First-principles data

Crystal	Symmetry	Functional	Result
intermetallic Mg₂Ag₂Au₅	P1̄	r2SCAN	electrons per atom (filled shells, Ag 4d) 9.9; band centre from the Fermi level (filled shells, Ag 4d) -4.98 eV; electrons per atom (filled shells, Au 5d) 9.8; band centre from the Fermi level (filled shells, Au 5d) -4.66 eV
ZnMoO4	C2/m	r2SCAN	electrons per atom (filled shells, Zn 3d) 9.9; band centre from the valence band top (filled shells, Zn 3d) -3.85 eV; electrons per atom (filled shells, Mo 4d) 3.4; band centre from the valence band top (filled shells, Mo 4d) -3.79 eV; electrons per atom (filled shells, O 2p) 4.9; band centre from the valence band top (filled shells, O 2p) -2.29 eV
manganese palladium telluride Mn₃Pd₂Te₈	C2/m	r2SCAN+rVV10	electrons per atom (filled shells, Te 5p) 4.4; band centre from the Fermi level (filled shells, Te 5p) -3.10 eV
beryl (Be₃Al₂Si₆O₁₈)	-	r2SCAN	electrons per atom (filled shells, Al 3p) 0.7; band centre from the valence band top (filled shells, Al 3p) -4.12 eV; electrons per atom (filled shells, Si 3p) 0.9; band centre from the valence band top (filled shells, Si 3p) -4.82 eV; electrons per atom (filled shells, O 2p) 5.2; band centre from the valence band top (filled shells, O 2p) -3.01 eV
orthorhombic FeGaO₃	-	r2SCAN+U	electrons per atom (filled shells, O 2p) 5.1; band centre from the valence band top (filled shells, O 2p) -2.89 eV
La₆Sb₂Te₃S	C2/m	r2SCAN+rVV10	electrons per atom (filled shells, La 5d) 2.1; band centre from the Fermi level (filled shells, La 5d) -2.94 eV; electrons per atom (filled shells, La 4f) 0.2; band centre from the Fermi level (filled shells, La 4f) -2.11 eV; electrons per atom (filled shells, Sb 5s) 1.5; band centre from the Fermi level (filled shells, Sb 5s) -9.32 eV
C₁₂H₂₆N₆O₈	P1̄	r2SCAN+rVV10	electrons per atom (filled shells, N 2p) 4.2; band centre from the valence band top (filled shells, N 2p) -4.65 eV
Ti4Ga5Sn	P4/m	r2SCAN	electrons per atom (filled shells, Ti 3d) 3.0; band centre from the Fermi level (filled shells, Ti 3d) -1.59 eV; electrons per atom (filled shells, Ga 4s) 1.1; band centre from the Fermi level (filled shells, Ga 4s) -6.71 eV; electrons per atom (filled shells, Ga 4p) 2.2; band centre from the Fermi level (filled shells, Ga 4p) -3.67 eV